r2SCAN gives YAg2F6 (Immm) a spectral reflectance R(λ) at 450 nm of 10 %, a spectral reflectance R(λ) at 550 nm of 6 %, a spectral reflectance R(λ) at 633 nm of 5 % and a spectral reflectance R(λ) at 650 nm of 4 %.
r2SCAN+rVV10 predicts that AgCdScBr6 (P-31c) has a mean Bader atomic volume of silver of 20.3 Å^3, a mean Bader atomic volume of cadmium of 16.8 Å^3, a mean Bader atomic volume of scandium of 10.4 Å^3 and a mean Bader atomic volume of bromine of 34.1 Å^3.
r2SCAN predicts that Ce2OsPt3Si4 (P-4m2) has a volume per atom of 18 Å³/atom.
HSE06 gives a chemically disordered alloy of Ta2V0.25Cr0.75O6 (P4_2/mnm) a computed bandgap energy of 1.3 eV.
PBEsol predicts that OsGa3 (P4_2/mnm) ((001) plane strained biaxially by -1.2%) (remark: without LO-TO splitting) has a top zone-centre optical mode of 325 cm⁻¹.
r2SCAN+SOC gives free carriers (electrons) in AlB2-type magnesium diboride (remark: The undoped crystal's own electrons and holes change the coefficient by 10 μV/K or more up to 10²¹ per cm³ at 300 K, up to 10²¹ at 600 K and up to 10²¹ at 900 K, and the second set's often at heavier doping and lower temperature too. Those values, of which some even have their sign reversed, hang on the overlap, and on giving electrons and holes the same relaxation time. r2SCAN can close a real gap. HSE06 gives these bands no gap) a Seebeck coefficient (1e+18 cm⁻³ doping, 300 K) of 3 μV/K, a Seebeck coefficient (1e+19 cm⁻³ doping, 300 K) of 3 μV/K, a Seebeck coefficient (1e+20 cm⁻³ doping, 300 K) of 3 μV/K and a Seebeck coefficient (1e+21 cm⁻³ doping, 300 K) of 3 μV/K.
HSE06 predicts that a vacancy of As next to a vacancy of B in cubic BAs (F-43m) (remark: v_As–v_B can rearrange into a lower defect) has a trap level E_t − E_v (+/0) of 0.16 eV and a trap depth E_c − E_t (+/0) of 1.67 eV.
r2SCAN predicts that Al5O8 (P6_3mc) has a mean Bader atomic volume of aluminum of 3.2 Å^3 and a mean Bader atomic volume of oxygen of 12.8 Å^3.
r2SCAN+rVV10 predicts that SrCuScTeSe2 (Cmcm) has an effective mass of holes in the a direction of 0.19 m_0, a hole eff. mass (c direction) of 0.70 m_0 and a hole effective mass along the b axis of 6.7 m_0.
r2SCAN+rVV10 gives SrAgTe2Se4 (I-42m) an unscreened Drude plasma energy of 3.13 eV, a smallest principal value of unscreened ħω_p of 2.97 eV, an energy of the lowest-lying plasmon of 16.21 eV, a −ε′/ε″ (633 nm) of 0.62, a solar absorptivity of the opaque material of 44 % and a T_vis of a 10 nm film of 47 %.
r2SCAN+rVV10 gives C4H12FeN10S4 (P-1) an occupation n_1s per H atom of 0.4, a centre of gravity of the occupied H 1s states with respect to the top of the valence band of -8.73 eV, an occupation n_3p per S atom of 4.3 and a centre of gravity of the occupied S 3p states with respect to the top of the valence band of -3.40 eV.
r2SCAN+rVV10 shifted to the HSE06 gap predicts that C12H10N2PtS2 (C2/c) has a computed E_onset − E_g of 0.06 eV, a direct optical absorption onset E_onset at 10 μm⁻¹ of 1.63 eV, an α_dir(589 nm) of 0.00 per μm and an ideal PCE at 0.5 μm absorber thickness (direct transitions only) of 22.2 %.